With LDA, we obtain for Ti2CoGa3 (P63/mmc) a total magnetic moment of 1.47 μB per formula unit.